Formula	Space group	Case	Functional	Remark	Result
hexagonal Ta7GdO19	P-6c2	(10-11) surface	r2SCAN	-	surface energy 1.30 J/m2
Ti3GaO	Cmcm	-	r2SCAN	-	interband ε2 (3 eV) 14; interband ε2 (5 eV) 8.1
NiSi(111) (MnP structure)/Ag(111) interface	-	-	r2SCAN+rVV10	-	work of separation 2.22 J/m²; work of adhesion (at most twice the metal's surface energy) 2.22 J/m²; contact angle 38 degrees; spacing 1.87 Å
tetragonal Pt2MnZr	I4/mmm	neutral Pt_Zr center, 32-atom supercell, elemental reference states	PBEsol	-	defect formation energy 1.54 eV
triclinic Ni2MgO4	P-1	-	r2SCAN+U	-	mean Bader basin volume (Mg) 4.6 Å³; mean Bader basin volume (Ni) 8.6 Å³; mean Bader basin volume (O) 11.8 Å³
triclinic CrLa2O2Se2	P-1	-	r2SCAN	-	mean phonon frequency (La) 124 cm-1; mean phonon frequency (Cr) 183 cm-1; mean phonon frequency (O) 390 cm-1; mean phonon frequency (Se) 119 cm-1
monoclinic Sn4Au2Y3	C2/m	-	r2SCAN	-	shear modulus 29.2 GPa; Young's modulus 76.7 GPa; Poisson ratio 0.31; density 8.24 g/cm³; hydrostatic bulk modulus 59.6 GPa; universal anisotropy index 1.9
orthorhombic Zn5Ag2Ba	Immm	-	r2SCAN	-	nearest neighbours (Ag–Zn) 2.53 Å; nearest neighbours (Zn–Zn) 2.57 Å; nearest neighbours (Ba–Ag) 3.41 Å
orthorhombic Ti3Bi4O12	Aea2	-	r2SCAN	-	electrons per atom (filled shells, O 2p) 4.9; band centre from the valence band top (filled shells, O 2p) -2.50 eV
BiMnO2F	Cm	-	r2SCAN+rVV10	-	energy above competing phases 105 meV/atom
a-TiO2-TeO2 (molar ratio 10:90)	-	-	r2SCAN+rVV10	a learned potential made the glass; this method failed its lab check; its conductivities tend to be low	Allen-Feldman thermal conductivity (100 K) 0.294 W/(m K); Allen-Feldman thermal conductivity (150 K) 0.379 W/(m K); Allen-Feldman thermal conductivity (200 K) 0.439 W/(m K); Allen-Feldman thermal conductivity (250 K) 0.482 W/(m K); Allen-Feldman thermal conductivity (400 K) 0.554 W/(m K); Allen-Feldman thermal conductivity (500 K) 0.577 W/(m K)
monoclinic Zr2MnNa2Se6	C2/m	-	r2SCAN+rVV10	-	hole mass (along b) 1.5 m_e; hole mass (at 4° from a) 3.4 m_e; hole mass (at 4° from the normal to the ab plane) 15 m_e
berryite (Cu3Bi7Pb3Ag2S16)	-	-	r2SCAN	-	nearest neighbours (Cu–S) 2.25 Å; nearest neighbours (Ag–S) 2.44 Å; nearest neighbours (Bi–S) 2.59 Å; nearest neighbours (Pb–S) 2.85 Å
CsYNiCl6	P312	-	r2SCAN+U+rVV10	-	energy of formation -2.01 eV/atom
triclinic SrCuS2O8	P-1	-	r2SCAN	-	bulk over shear modulus 1.82; longitudinal sound speed 5.13 km/s; transverse sound speed 2.89 km/s; mean sound speed 3.21 km/s; Debye temperature 420 K; minimum lattice thermal conductivity 1.2 W/(m K)
hexagonal Cd2Pd3Na3	P-62m	-	r2SCAN	-	resistivity times mean free path along worst axis 25.4 ×10⁻¹⁶ Ω m²